Compound; Functional; Remark; Result
P2/c magnesium tungstate (010) on a R-3m barium hexafluorotitanate (01-12) substrate, fit 2; r²SCAN+rVV10; -; "W_sep 0.566 J/m2; shortest distance across the interface 1.94 angstrom; interface dipole 0.0874 eV"
I4/mmm La2BiO2(101) on a C2/m niobium diantimonide (001) substrate; r²SCAN+rVV10; -; "W_sep 1.40 J/m2; shortest distance across the interface 1.98 angstrom; contact potential difference Φ(La2BiO2) − Φ(NbSb2) -0.50 eV"
Fm-3m ceria(111) on a Cmcm La3TaO7(110) substrate; r²SCAN+rVV10; -; "W_sep 1.22 J/m2; shortest distance across the interface 2.09 angstrom; interface dipole 1.55 eV"
P4_2/mnm germanium dioxide (110) on an Imma barium metaplumbate (100) substrate; r²SCAN+rVV10; -; "W_sep 2.21 J/m2; shortest distance across the interface 1.83 angstrom; interface dipole 1.69 eV"
iron(110)/palladium silicide (10−11) (Fe2P type) stack; r²SCAN+rVV10; -; "W_sep 3.49 J/m2; adhesion work (no more than twice the surface energy of the metal) 3.49 J/m2; contact angle 77 deg; interlayer distance at the interface 1.87 angstrom"
P2_1/c Ag2SiS3(001) on a F-43m HoNiSb(110) substrate; r²SCAN+rVV10; -; "W_sep 1.29 J/m2; shortest distance across the interface 2.27 angstrom; interface dipole 0.25 eV"
P21/c XeF4(10-2) on F-43m InP(110); r²SCAN+rVV10; -; "W_sep 2.52 J/m2; shortest distance across the interface 1.60 angstrom; interface dipole 3.73 eV"
AgMg(110) on YOF(0001) (rhombohedral oxyfluoride structure); r²SCAN+rVV10; this method failed a lab check: a work of adhesion's change between two substrates; "W_sep 0.51 J/m2; adhesion work (no more than twice the surface energy of the metal) 0.51 J/m2; contact angle 122 deg"
P-3m1 MgAl2C2(0001) on an I-42d copper indium diselenide (101) substrate; r²SCAN+rVV10; -; "W_sep 0.853 J/m2; shortest distance across the interface 2.26 angstrom; interface dipole -1.71 eV"
P6_3/mmc strontium(0001) on a Pmc2_1 AlGaN2(100) [wurtzite (11-20)] substrate; r²SCAN+rVV10; this method failed a lab check: work of separation; W_sep 1.80 J/m2
C2/m alumina(100) on an I4mm PZT 50/50 (110) [perovskite (100)] substrate; r²SCAN+rVV10; -; "W_sep 1.94 J/m2; shortest distance across the interface 1.94 angstrom; interface dipole 1.35 eV"
P3121 Te(10-10) on P42/mmc PtS(100); r²SCAN+rVV10; -; "W_sep 1.07 J/m2; shortest distance across the interface 2.60 angstrom; interface dipole -0.62 eV"